DFT results

Formula, Method, Band offset VBM(AlN) − VBM(GaN) [eV], Band offset CBM(AlN) − CBM(GaN) [eV]
AlN-on-GaN(0001) heterointerface, hybrid DFT (HSE06), -0.48, 1.39